First-principles data

Mg₃V₂O₈ in No. 64, Ag on the Mg site by the study of a defect in DD-RSH-CAM (in r²SCAN's lattice) => donor ionisation energy E_C − E_D calculated with DD-RSH-CAM 5.44 eV, defect acceptor level above the VBM (DD-RSH-CAM) 3.19 eV, DD-RSH-CAM energy separation between the deepest defect level and the nearer of the VBM and CBM 3.19 eV
rock-salt MgS in Fm-3m, N on S's site by the study of a defect in DD-RSH-CAM (with r²SCAN's lattice and size correction) => donor ionisation energy E_C − E_D calculated with DD-RSH-CAM 3.12 eV, defect acceptor level above the VBM (DD-RSH-CAM) 1.33 eV, DD-RSH-CAM energy separation between the deepest defect level and the nearer of the VBM and CBM 1.33 eV